At the r2SCAN meta-GGA level, LiCu3Ru2O6 in C2/m, #12 shows an electron effective mass along the a axis of 5.5 m_0, an electron effective mass along b of 5.6 m_0 and an effective electron mass along c* of 27 m_0.
At the r2SCAN+U level, Ca2TaWO6 in P21/m, #11 shows an electron effective mass along b of 1.2 m_0, an electron effective mass in a direction tilted 13 degrees from the c axis of 4.7 m_0 and an electron effective mass at 13° from the normal to the bc plane of 24 m_0.
At the r2SCAN+rVV10 level, Bi2Sn2S5 in P-3m1 shows a me* in the ab plane of 0.19 m_0.